Calculated properties

Crystal & Symmetry & Theory & Result \\
\hline
Zn$_2$BeO$_3$ & Cmc2$_1$ & HSE06 & net moment 0.00 μB/formula unit \\
Li$_2$Mn$_2$BiAs & P4/nmm & r2SCAN+rVV10 & net magnetic moment 0.00 μB/formula unit \\
CaPt$_3$O$_4$ & Pm-3n & r²SCAN & magnetic moment per formula unit 0.00 μB \\
NaYCl$_4$ & P2/c & r2SCAN+rVV10 & total magnetic moment 0.00 μB per formula unit \\